Calculations on Cs2LiBi (P63/mmc) with HSE06+D3 yield a volume of the conventional unit cell (Z = 2) of 322.6 Å³ and a volume per atom of 40.33 Å³.
Calculations on AuIn2Te (R-3m) with r2SCAN+rVV10 yield a volume of the conventional unit cell (hexagonal axes) of 308.9 Å³, a number of atoms in the cell of 12 and a volume per atom of 25.74 Å³.